Simulation summary

Calculations on AgAm2Cl8 (space group C2/m) with r2SCAN+rVV10 yield a unit-cell volume of 520.1 Å³ and a number of atoms in the cell of 22.

With PW91, we obtain for Ru2Ir (space group P-3m1) a unit-cell volume of 42.23 Å³ and a number of atoms in the cell of 3.

Calculations on Co2 Ni1 Pt1 Ti2 W2 (space group #65) with SevenNet-0 (machine-learned potential) yield a unit-cell volume (16 atoms) of 219.0 Å³ and a volume per atom of 13.69 Å³.

With DFT-r2SCAN, we obtain for As1 Ga3 Te4 Zn1 (space group #1) a unit-cell volume (Z = 2) of 519.7 Å³.

Calculations on Zr4Ti2MoBi (space group Amm2) with DFT-r2SCAN yield a unit-cell volume (16 atoms) of 333.0 Å³.

Calculations on Ga4 S1 Se5 (space group #8) with vdW-DF3-opt1 yield a unit-cell volume (20 atoms) of 452.4 Å³.

Calculations on CS2 (space group Pnma) with r2SCAN+D3(BJ) yield a unit-cell volume of 309.0 Å³, a number of formula units Z of 4 and a volume per atom of 25.75 Å³.

Calculations on O8 Sn5 (space group #14) with r2SCAN+rVV10 yield a unit-cell volume (26 atoms) of 368.9 Å³ and a volume per atom of 14.19 Å³.

With DFT-r2SCAN, we obtain for K1 Mo1 Na1 O4 (space group #62) a unit-cell volume (Z = 4) of 510.7 Å³.

Calculations on CaNiZn4 (space group P-6m2) with optPBE-vdW yield a unit-cell volume (6 atoms) of 102.3 Å³.

With DFT-HSE06, we obtain for Ca3 O1 Sn1 (space group #194) a unit-cell volume of 457.2 Å³ and a number of formula units Z of 4.

With DFT-HSE06, we obtain for L12 NiAu3 a unit-cell volume (4 atoms) of 63.31 Å³ and a volume per atom of 15.83 Å³.